DFT results

Within r²SCAN, Fr₂TeO₂F₄ (C2/m) is found to have a unit-cell volume of 369.7 Å³ and a number of atoms in the cell of 18.
Within r2SCAN+rVV10, kesterite Cu₂CdGeS₄ is found to have a volume of the conventional unit cell (16 atoms) of 313.4 Å³.